Simulation summary

formula & space group & method & remark & result \\
\hline
NbAg2Au & I4/mmm & MACE-MPA-0 (machine-learned potential) & doubtful: it relaxed to a cell whose proportions differ from the given one's by over 8% & volume of the conventional unit cell 143.5 Å³; number of atoms in the cell 8 \\
zinc thiogallate (ZnGa2S4) & C2/m & r²SCAN+rVV10 & - & unit cell volume (14 atoms) 282.2 Å³ \\